At the r2SCAN+SOC level, Mn1 Ru4 V5 (P4/mmm, no. 123) shows a magnetic anisotropy energy (MAE) of -0.017 meV per magnetic atom and a spin magnetisation of 0.23 T. According to r2SCAN+SOC, Ta4FeP (P4/mcc) has a magnetic anisotropy energy (MAE) of -1.1 meV per magnetic atom. According to r2SCAN+SOC, Co2 N1 P2 Sr1 (I4/mmm, no. 139) has a magnetic anisotropy energy (MAE) of -0.017 meV per magnetic atom and a spin magnetisation of 0.09 T. At the r2SCAN+SOC level, B2 Fe7 Sc3 (R-3m, no. 166) shows a magnetic anisotropy energy (MAE) of 0.060 meV per magnetic atom, an anisotropy field Ba of 1.2 T, a magnetic hardness parameter κ of 0.78, an upper bound on (BH)_max of 185 kJ/m³ and a spin magnetisation of 0.96 T.